Calculated properties

As measured, FeSb2 (Pnnm) has a formation enthalpy of -15.1 kJ/mol, or -0.0522 eV/atom (298 K). orthorhombic iron diantimonide (FeSb$_2$) [Pnnm, No. 58] was studied in DFT-r2SCAN, where its formation energy equals 0.1 eV/atom. Within RPA@r²SCAN, La2IrTe [R-3m] is found to have a formation energy of -1.1 eV/atom. Within DFT-r2SCAN, monoclinic RhSiTe [P2$_1$/c, No. 14] is found to have a formation energy of -0.6 eV/atom. Within r²SCAN+U+rVV10, trigonal Cl$_6$CsGeV [P312, No. 149] is found to have a formation energy of -1.5 eV/atom. tetragonal gallium tantalate (GaTaO$_4$) [I4$_1$md, No. 109] was studied in DFT-r2SCAN, where its formation energy equals -2.6 eV/atom. C6H6BrNO [P21] was studied in HSE06+D3(BJ), where its formation energy equals -0.2 eV/atom. CaMnFeAs2 [I-4m2] was studied in DFT-r2SCAN, where its formation energy equals -0.7 eV/atom. Within DFT-PBEsol, tetragonal AuCaGaZn$_2$ [I4mm, No. 107] is found to have a formation energy of -0.4 eV/atom. tetragonal BeCdHg$_2$Te$_4$ [I$\bar{4}$, No. 82] was studied in r²SCAN+D3(BJ)-ATM, where its formation energy equals -0.3 eV/atom. Within r²SCAN+rVV10, Na3TaO4 [C2/c] is found to have a formation energy of -2.5 eV/atom. Within DFT-r2SCAN, orthorhombic Rh$_3$RuZr$_4$ [Amm2, No. 38] is found to have a formation energy of -0.8 eV/atom. monoclinic La$_2$O$_6$Rb$_3$Y [C2/m, No. 12] was studied in DFT-r2SCAN, where its formation energy equals -2.9 eV/atom. TiSTe [P-6m2] was studied in r²SCAN+rVV10, where its formation energy equals -1.0 eV/atom. Within DFT-r2SCAN, tetragonal BiGe$_3$Sr$_2$Zn$_4$ [P$\bar{4}$m2, No. 115] is found to have a formation energy of -0.4 eV/atom. tetragonal Mg$_4$PtRh$_3$ [I4/mmm, No. 139] was studied in DFT-r2SCAN, where its formation energy equals -0.6 eV/atom. Within DFT-PBEsol, orthorhombic AgCs$_2$NbSe$_4$ [Fddd, No. 70] is found to have a formation energy of -0.9 eV/atom.